First-principles data

Crystal & Symmetry & Method & Remark & Result \\
\hline
CsMgBiBr$_6$ & P312 & r2SCAN0 & - & unit-cell volume (9 atoms) 363.0 Å³; volume per atom 40.33 Å³ \\
PtRh$_2$Te$_2$ & Cmcm & r2SCAN meta-GGA & - & unit-cell volume 372.2 Å³; number of atoms in the cell 20 \\
GaRuO$_3$ & P2$_1$/c & r2SCAN meta-GGA & - & volume of the unit cell 806.4 Å³; number of formula units Z 16; volume per atom 10.08 Å³ \\
HfPt$_3$B & Pm$\bar{3}$m & HSE06 hybrid DFT & - & conventional cell volume 76.00 Å³; number of atoms in the cell 5 \\
GaAsO4 & P21/c & r2SCAN+rVV10 & - & cell volume (Z = 2) 113.0 Å³ \\
Hf$_7$Mo & P4/mmm & r2SCAN+SOC & - & unit-cell volume (8 atoms) 171.4 Å³; volume per atom 21.42 Å³ \\
C$_{10}$H$_{20}$O$_2$ & P2$_1$ & r2SCAN+rVV10 & - & volume of the unit cell (Z = 2) 480.6 Å³; volume per atom 7.510 Å³ \\
Cs$_2$Li$_2$SnO$_4$ & C2/m & PBEsol+D3(BJ) & - & unit cell volume (Z = 2) 257.7 Å³; volume per atom 14.32 Å³ \\
AgNiP & P-6m2 & GAM & doubtful: it relaxed to a cell whose proportions differ from the given one's by over 8% & volume of the conventional unit cell (3 atoms) 47.10 Å³ \\
BiCdO$_2$Cl & P2$_1$/m & r2SCAN+rVV10 & - & volume of the unit cell 185.5 Å³; number of formula units Z 2 \\
Sr$_2$SiAl$_7$ & P$\bar{4}$m2 & r2SCAN meta-GGA & - & cell volume (Z = 1) 219.5 Å³ \\
RuCuZn$_2$ & Fm$\bar{3}$m & PET-MAD-S 1.6 (machine-learned potential) & - & cell volume (Z = 4) 205.5 Å³ \\
PtTiN$_2$ & R$\bar{3}$m & DFT (PBE) & - & unit cell volume (hexagonal axes, 12 atoms) 127.8 Å³; volume per atom 10.65 Å³ \\
Ta$_3$Sb & Pm$\bar{3}$n & r2SCAN meta-GGA & - & cell volume (8 atoms) 146.8 Å³ \\
ordered Ta$_{0.5}$Nb$_{0.5}$As & Pm & r2SCAN meta-GGA & - & unit cell volume (12 atoms) 240.3 Å³; volume per atom 20.03 Å³ \\
Hf$_2$NbMn$_3$ & R$\bar{3}$m & r2SCAN meta-GGA & - & conventional cell volume (hexagonal axes, 18 atoms) 291.5 Å³; volume per atom 16.19 Å³ \\